At the DFT (r2SCAN) level, cubic Sc$_{3}$InS (space group No. 221) shows a lightness (L*) of 80, a CIE 1976 a* coordinate of -4, a b* coordinate in CIELAB colour space of 7 and a CIE 1976 a,b chroma of 8. At the DFT (r2SCAN) level, orthorhombic SrAuGa$_{4}$ (space group No. 63) shows a lightness (L*) of 87, a CIE 1976 a* coordinate of -1, a b* coordinate in CIELAB colour space of 3 and a CIE 1976 a,b chroma of 3. According to DFT (r2SCAN), tetragonal LaNiRhSi$_{2}$ (space group No. 119) has a lightness (L*) of 71, a CIE 1976 a* coordinate of 0.00, a b* coordinate in CIELAB colour space of -1 and a CIE 1976 a,b chroma of 1. At the DFT (r2SCAN) level, Hf2Pd9Ag (space group P4/mmm) shows a lightness (L*) of 82, a CIE 1976 a* coordinate of -6, a b* coordinate in CIELAB colour space of -2 and a CIE 1976 a,b chroma of 6.